Li2Fe2MoO5 (P-1) by r²SCAN+U => volume 10 Å³/atom
Cs6CdPb8 (R-3) by r²SCAN+rVV10 => volume 47 Å³/atom
CaZn(CN)4 (P4/nbm) by DFT (r2SCAN) => volume 16 Å³/atom
BiUTe (P4/nmm) by DFT (r2SCAN) => volume 31 Å³/atom
Hf2Zr3Au3B (P6_3/mcm) by r²SCAN+rVV10 => volume 18 Å³/atom
LaRu6Pd2Ga8 (I4/mmm) by DFT (r2SCAN) => volume 15 Å³/atom
CaMg2Ag2Ge3 (P-4m2) by DFT (r2SCAN) => volume 21 Å³/atom
BaAlSiH (P3m1) by DFT (LDA) => volume 20 Å³/atom